Task: estimate the rev-vdW-DF2 result for MgCu2-type ZrZn2.
Answer: conventional cell volume (24 atoms) 396.2 Å³

Q: What does HSE06 give for In2GaAlSb3As (P1, no. 1)?
A: The unit cell volume is 241.7 Å³ and the number of formula units Z is 1.

Task: estimate the PBE result for WC-type tungsten mononitride.
Answer: volume of the unit cell (Z = 1) 20.70 Å³

Task: estimate the PBEsol result for TiIr3 (R-3m, no. 166).
Answer: unit-cell volume (hexagonal axes) 169.1 Å³ and number of formula units Z 3

Task: estimate the r²SCAN result for ScNiAl2 (Cmcm, no. 63).
Answer: volume of the unit cell (16 atoms) 252.3 Å³

Task: estimate the PET-MAD-S 1.6 (machine-learned potential) result for Pt2BiSbSe2 (Pm, no. 6).
Answer: unit-cell volume 140.4 Å³ and number of atoms in the cell 6

Q: What does r2SCAN+U give for CrRuCl6 (R-3, no. 148)?
A: The volume of the unit cell (hexagonal axes) is 1120 Å³, the number of formula units Z is 6 and the volume per atom is 23.33 Å³.

Q: What does PBE give for VP2O7 (C2/c, no. 15)?
A: The unit-cell volume (40 atoms) is 527.6 Å³ and the volume per atom is 13.19 Å³.